| Crystal | Symmetry | Theory | Computed band gap [eV] |
|---|---|---|---|
| tetragonal AuMoTi2 | P4/mmm | vdW-DF-cx | 0.0 |